Simulation summary

| Crystal | Symmetry | Theory | Remark | Result |
|---|---|---|---|---|
| Ge5NbOF15 | P1 | HSE | - | calculated lowest direct bandgap 4.69 eV; calculated fundamental gap including spin–orbit effects 4.65 eV |
| AuS₂Br | C222₁ | HSE | - | calculated lowest direct bandgap 1.49 eV; calculated fundamental gap including spin–orbit effects 1.41 eV; calculated lowest direct energy gap with spin–orbit effects 1.45 eV |
| MgZr₂SnO₆ | Pc | r2SCAN+rVV10 | - | calculated lowest direct bandgap 1.13 eV |
| CsAcTa₂O₇ | P4/mmm | HSE | - | calculated lowest direct bandgap 4.16 eV; calculated fundamental gap including spin–orbit effects 3.86 eV; calculated lowest direct energy gap with spin–orbit effects 3.99 eV |
| Cs₂Fe(CO₃)₂ | C2/m | HSE | - | calculated lowest direct bandgap 4.02 eV |
| Rb₃TbSc₂Se₆ | C2/m | r2SCAN+rVV10 | 4f levels left out | calculated lowest direct bandgap 2.43 eV |
| Sr₅(AsO₄)₃F apatite | - | HSE | - | calculated lowest direct bandgap 6.13 eV |
| KLiPa2S5 | I4/mcm | HSE | - | calculated lowest direct bandgap 0.83 eV |